Simulation summary

SrCaRh₂Zn (Imm2)
functional: MS-PBEl
ΔHf: -0.3 eV atom⁻¹

Ba₄CeZr₃O₁₂ (Im3̄m)
functional: r²SCAN
average volume per atom: 16 A^3/atom